First-principles data

LaB2N3 (No. 4), (100) surface; r²SCAN; surface energy: 1.0 J/m²
AlZr3N (No. 63); SOGGA; density of states within about 0.4 eV of the Fermi level: 0.605 states/eV per atom
SnInRh2 (No. 123); r²SCAN; colour CIELAB (L*): 76; colour CIELAB (a*): -2; colour CIELAB (b*): 2; colour CIELAB (C*): 3
Sc4RuGa (P4/mmm); r²SCAN; states at the Fermi level: 0.79 per eV per atom